{"formula": "monoclinic Ni2MnFeH2Te2O12", "sg": "P2_1", "xc": "r2SCAN+U", "largest altermagnetic band splitting [eV]": 0.23, "average altermagnetic (AM) splitting of opposite-spin bands [eV]": 0.034, "energy of the lowest non-altermagnetic order relative to the lowest altermagnetic order [meV per magnetic atom]": 1.8}
{"formula": "tetragonal titanium technetium oxide TiTcO4", "sg": "P-42_1m", "xc": "r2SCAN+U", "largest altermagnetic band splitting [eV]": 0.32, "average altermagnetic (AM) splitting of opposite-spin bands [eV]": 0.071, "energy of the lowest non-altermagnetic order relative to the lowest altermagnetic order [meV per magnetic atom]": -0.1}